Computed values

BaPtTe (P6_3/mmc) was studied in r²SCAN+rVV10, where its ΔE_hull equals 122 meV per atom, its E_coh equals 4.90 eV/atom, its electronic DOS g(EF) equals 0.08 per eV per atom, its γ_band equals 0.57 mJ/(mol K²), its crystal density equals 8.89 g cm⁻³ and its spin-orbit-corrected formation energy per atom equals -1.244 eV/atom.

Within r²SCAN+rVV10, Ca2CoSi (R3m) is found to have a ΔE_hull of 159 meV per atom, an E_coh of 3.82 eV/atom, an electronic DOS g(EF) of 0.80 per eV per atom, a γ_band of 7.52 mJ/(mol K²) and a crystal density of 2.71 g cm⁻³.